Computed values

[r2SCAN with HSE06 band edges] HgMg2S3 [Fdd2], F(S) center, Wyck. 16b, frac. coords. 0.01 0.08 0.88: transition level ε(−1/+1) measured from the VBM = 1.96 eV, transition level ε(−1/+1) measured down from the CBM = 0.79 eV